Calculated properties

r²SCAN+U run on MgV2O2F6 [C2] finished: principal component of the electric field gradient at the magnesium site = 2.74 ×10²¹ V/m², η of the EFG at Mg = 0.61, abs(CQ) for Mg = 13.2 MHz, position of the highest-frequency peak in the magnesium NQR spectrum = 3.73 MHz, principal component of the electric field gradient at the vanadium site = 2.16 ×10²¹ V/m², η of the EFG at V = 0.87
r²SCAN+rVV10 run on La8Sb4Te3 [C2/m] finished: number of electrons in occupied 5d states per La atom = 2.1, centroid of the occupied La 5d PDOS (EF = 0) = -2.41 eV, number of electrons in occupied 4f states per La atom = 0.1, centroid of the occupied La 4f PDOS (EF = 0) = -1.99 eV, number of electrons in occupied 5s states per Sb atom = 1.5, centroid of the occupied Sb 5s PDOS (EF = 0) = -9.18 eV
AMSET without the carriers' screening of phonons (r²SCAN's bands fitted to HSE06's, with spin-orbit coupling) run on GeI2La2 [R-3m], temperature: 900, bands: hse06, carriers: electrons, doping: 19 finished: AMSET-predicted Seebeck coefficient α at 900 K for 10¹⁹ cm⁻³ electron doping = -371 μV/K, AMSET power factor at 900 K and optimal electron doping = 21.0 μW/(cm K²), peak n-type thermoelectric power factor S²σ at 900 K along the most favorable axis, from AMSET = 31.5 μW/(cm K²), n-type power factor anisotropy at 900 K (AMSET, best-axis peak over worst-axis value at the same doping) = 291.0, maximum n-type thermoelectric figure of merit at 900 K for an assumed κL = 1.10
hybrid DFT (HSE06) run on ordered CdTe0.25S0.75 [R3m] finished: calculated electronic band gap = 0.66 eV
r²SCAN+U run on CoO4Sc2 [Fd-3m], at 600 K finished: ω at 50% κph accumulation = 73 1/cm, ω at 90% κph accumulation = 215 1/cm
r²SCAN+rVV10 run on GaInMgTe4 [I-4], at 300 K finished: cubic force at classical thermal amplitudes (% of harmonic) = 20, four-phonon percentage of the total scattering rate of heat-carrying phonons = 9, coherence contribution to lattice thermal conductivity in percent = 1
DFT (r2SCAN) run on Ba9Nb10O30 [P-1], (100) surface, ending in half a plane of O over Ba2Nb2O2, 4 O, Ba2Nb2O2, 4 O, Ba2Nb2O2, 4 O and Ba2Nb2O2 finished: vacuum work function = 2.59 eV
DFT (r2SCAN) run on MgRh4Ga3 [Pmmm] finished: average QTAIM charge of Mg = 1.61 e, average QTAIM charge of Rh = -0.86 e, average QTAIM charge of Ga = 0.61 e
hybrid DFT (HSE06) run on ordered Sc0.5Ga0.25Al0.25N [P4/mmm], at 5 GPa finished: atomic volume = 10.0 Å3/atom
r²SCAN+rVV10 run on C12H14N2O6P2Zn [P-1] finished: energy above the convex hull = 140 meV/atom, cohesion energy = 4.92 eV/atom, D_calc = 1.96 g/cm³
r²SCAN+SOC run on Se4SnSr3 [Pmm2] (remark: The undoped crystal's own electrons and holes change the coefficient by 10 μV/K or more up to 10¹⁸ per cm³ at 900 K, and the second set's often at heavier doping and lower temperature too. Those values hang on the gap, and on giving electrons and holes the same relaxation time. r2SCAN usually makes a gap too narrow. HSE06 gives these bands a gap of 0.98 eV) finished: undoped a-axis Seebeck coefficient at 600 K = -108 μV/K, undoped a-axis Seebeck coefficient at 900 K = -76 μV/K, thermoelectric power of the undoped crystal parallel to the c axis at 600 K = -54 μV/K, thermoelectric power of the undoped crystal parallel to the c axis at 900 K = -36 μV/K
hybrid DFT (HSE06) run on Fr2NiP2 [Cmcm] finished: calculated electronic band gap = 1.51 eV